Simulation summary

| crystal | space group | functional | result |
|---|---|---|---|
| monoclinic Au3Cu3Cs2S4 | Cm | r2SCAN+rVV10 | volume of the conventional unit cell 527.8 Å³; number of atoms in the cell 24 |
| LaSbS2Br2 | P21/c | r2SCAN0 | unit-cell volume (48 atoms) 1428 Å³ |
| monoclinic Cu13O7 | C2/m | r2SCAN+U+rVV10 | volume of the conventional unit cell 1004 Å³; number of formula units Z 4; volume per atom 12.55 Å³ |
| tetragonal ZnAg2SiTe4 | I-42m | PET-OMat-S (machine-learned potential) | cell volume V (Z = 2) 493.7 Å³ |
| orthorhombic Rh2CaO4 | Pnma | r2SCAN | unit cell volume (Z = 4) 303.0 Å³ |
| trigonal BeVZr3B7 | P3m1 | r2SCAN | conventional cell volume 118.4 Å³; number of formula units Z 1 |
| rhombohedral Al2GaLuO6 | R3m | MACE-MPA-0+D3(BJ) (machine-learned potential) | unit cell volume (hexagonal axes) 316.9 Å³; number of formula units Z 3 |
| orthorhombic PtNiW2 | Pmmm | MACE-MPA-0 (machine-learned potential) | unit-cell volume 58.09 Å³; number of atoms in the cell 4 |
| Cu2NiSn | P4/mmm | r2SCAN+rVV10 | unit cell volume (4 atoms) 53.08 Å³ |
| monoclinic AlCdAuTe3 | Cm | WC | unit-cell volume 376.4 Å³; number of formula units Z 2 |
| orthorhombic FePS | Pmn21 | r2SCAN | volume of the unit cell (6 atoms) 80.76 Å³ |
| tetragonal Hf3Te2 | I4/mmm | PBE | unit cell volume 261.9 Å³; number of formula units Z 2 |
| PtZn3 | Pm-3m | r2SCAN+rVV10 | volume of the unit cell (Z = 1) 55.20 Å³ |
| GaAlP2 | P3m1 | PBEsol | cell volume 162.3 Å³; number of atoms in the cell 8 |
| monoclinic SnCSi6 | Pm | MACE-MPA-0 (machine-learned potential) | conventional cell volume (Z = 1) 155.2 Å³ |
| β-Cu3Sb | - | r2SCAN | cell volume V 234.9 Å³; number of formula units Z 4 |
| triclinic Ta2Tl4Se11 | P-1 | r2SCAN+rVV10 | volume of the unit cell (34 atoms) 957.1 Å³; volume per atom 28.15 Å³ |
| half-Heusler BiNiZr | - | LDA | unit cell volume 233.1 Å³; number of formula units Z 4 |
| orthorhombic CuPt2Ta | Pmmm | EAM (force field) | cell volume V 58.48 Å³; number of formula units Z 1; volume per atom 14.62 Å³ |
| orthorhombic Hf4N3O | Cmmm | AM05 | unit cell volume (Z = 2) 183.4 Å³ |
| cubic NiVSi | F-43m | PBE | volume of the conventional unit cell 165.1 Å³; number of formula units Z 4; volume per atom 13.76 Å³ |
| monoclinic Ga2InAl5P2As6 | Cm | PET-MAD-S 1.6+D3(BJ) (machine-learned potential) | unit cell volume 722.7 Å³; number of formula units Z 2 |
| Cu2TaNbO6 | R-3 | MACE-MPA-0 (machine-learned potential) | cell volume V (hexagonal axes) 344.2 Å³; number of atoms in the cell 30 |
| BiCuIrO5 | P-1 | r2SCAN+U | conventional cell volume (Z = 2) 191.2 Å³; volume per atom 11.95 Å³ |